First-principles data

Within r2SCAN, Fe3IrPd12 [P4/mmm, No. 123] is found to have a magnetization M of 0.98 μ_B/atom. C on O's site in Al17O21N3 [P1] (site 1a at 0.15 0.9 0.17) was studied in r²SCAN with HSE06 band edges (remark: further charges may be stable), where its unpaired-electron count n_unp at a net charge of +4 equals 0.00, its unpaired-electron count n_unp at a net charge of +1 equals 1, its unpaired-electron count n_unp at a net charge of 0 equals 0.00, its unpaired-electron count n_unp at a net charge of -1 equals 1 and its unpaired-electron count n_unp at a net charge of -2 equals 0.00. MgAu2HF11 [P21/c, No. 14] was studied in r²SCAN+rVV10, where its number of 5d electrons per gold atom in filled states equals 8.2, its gold 5d band centre (filled states only, valence band top at zero) equals -3.73 eV, its number of 1s electrons per hydrogen atom in filled states equals 0.3, its hydrogen 1s band centre (filled states only, valence band top at zero) equals -6.75 eV, its number of 2p electrons per fluorine atom in filled states equals 5.6 and its fluorine 2p band centre (filled states only, valence band top at zero) equals -2.61 eV. Within HSE06, 2H-BaNiO3 [P63/mmc, No. 194] (biaxially strained by +3% in the (0001) plane) is found to have a calculated band gap of 3.20 eV. Interstitial Dy in DyPS4 [I41/acd] (in the growth that favours it most) was studied in r²SCAN with HSE06 band edges, where its formation energy ΔE_f with the Fermi level at the center of the bandgap equals 2.99 eV. Within isotropic Eliashberg theory in r²SCAN, Sc3Zr4Tc16Zn [P3m1, No. 156] is found to have an isotropic Eliashberg T_c (r2SCAN, SOC-corrected where applicable) of 15.3 K. Within HSE06, ReFePd [P3m1] (on the lattice of ReFeNi) (remark: doubtful: a control may not isolate what it is meant to, or may not be quite as described; without LO-TO splitting) is found to have a top zone-centre optical mode of 319 1/cm. MnFeIr4Co2 [Pmmm, No. 47] (1:1 superlattice) was studied in LDA (remark: doubtful: it includes the strain energy of another functional's geometry), where its formation energy from the elements equals -0.05 eV per atom. TlAmTe2 [R-3m] was studied in r²SCAN+rVV10, where its unsigned on-site spin magnetic moment (Am, w/ SOC) equals 6.03 μB and its unsigned on-site spin magnetic moment (Te, w/ SOC) equals 0.13 μB. Within PBEsol, CsY5S8 [C2/m, No. 12] is found to have a formation energy from the elements of -2.09 eV per atom. Within HSE06, as a correction to r²SCAN+rVV10, the (0001) surface plane of Na2TiBr6 [R-3, No. 148] is found to have a surface HSE06 ionisation potential (IP) of 7.70 eV and an E_vac − E_CBM (HSE06, most stable face) of 5.07 eV. Zr3Ni2Ge4 [C2/m, No. 12] was studied in r2SCAN, where its elastic tensor component C44 equals 58.1 GPa, its elastic tensor component C55 equals 50.9 GPa, its elastic tensor component C66 equals 90.4 GPa, its elastic tensor component C15 equals -14.1 GPa, its elastic tensor component C25 equals 18.0 GPa and its elastic tensor component C35 equals -16.3 GPa. CuSeO3·2H2O [P212121, No. 19] was studied in r2SCAN, where its average frequency weighted by the Cu partial VDOS equals 203 1/cm, its average frequency weighted by the H partial VDOS equals 1676 1/cm, its average frequency weighted by the Se partial VDOS equals 251 1/cm and its average frequency weighted by the O partial VDOS equals 423 1/cm. Within r²SCAN+rVV10 with HSE06 band edges, CuAu(101) on AlF3(11−20) (rhombohedral trifluoride structure) is found to have an electron injection barrier of 1.86 eV. Mg5CrAs4 [P-3m1, No. 164] was studied in r²SCAN+rVV10, where its mass density equals 3.83 g/cm^3, its decomposition energy (negative if stable) equals 70 meV per atom, its energy of cohesion equals 3.14 eV per atom and its DOS at the Fermi level equals 0.12 per eV per atom. Within r2SCAN, Ni9SbAs2 [P4/mmm] is found to have an As atomic magnetic moment μ(As) of 0.06 μB. PrHo3S6 [P21/m] was studied in r2SCAN, where its average volume per atom equals 23.5 Å³/atom. Within r²SCAN+rVV10, Fr4Br3Cl [Pm-3m, No. 221] is found to have an average frequency weighted by the Fr partial VDOS of 40 1/cm, an average frequency weighted by the Br partial VDOS of 72 1/cm and an average frequency weighted by the Cl partial VDOS of 88 1/cm. ThB4 [P4/mbm, No. 127] (spin-orbit: if heavy) was studied in the Boltzmann equation for a metal (r²SCAN, scaled by Ziman's formula, with PBEsol's spin-orbit correction), where its ρ_ph(77 K) from Ziman's formula (r2SCAN, with any SOC correction) equals 0.78 μΩ cm. Within r2SCAN, WMo2 [Cmcm, No. 63] is found to have a nearest-neighbour W–Mo distance of 2.73 Å. MgAgZn2 [I-4m2, No. 119] was studied in r2SCAN, where its nearest-neighbour Ag–Zn distance equals 2.78 Å, its nearest-neighbour Mg–Ag distance equals 2.78 Å and its nearest-neighbour Mg–Zn distance equals 2.78 Å. Sr2Cu3Ga5 [P-4m2, No. 115] was studied in r2SCAN, where its ε_2^inter(0.5 eV) equals 36, its ε_2^inter(0.75 eV) equals 36, its ε_2^inter(1 eV) equals 43, its ε_2^inter(1.25 eV) equals 32, its ε_2^inter(1.5 eV) equals 28 and its ε_2^inter(2 eV) equals 21. The (100) surface plane of Ca4MgAu [F-43m, No. 216] (outermost layer Ca, subsurface 2 Ca) was studied in r2SCAN, where its work function equals 2.79 eV. Within r²SCAN+rVV10, a neutral hydrogen interstitial (H_i) in ZrTiSnS6 [P3m1, No. 156] (supercell size: 36 atoms, reference: pure elements) (remark: doubtful: it includes the strain energy of another functional's geometry) is found to have an E_f of 1.67 eV.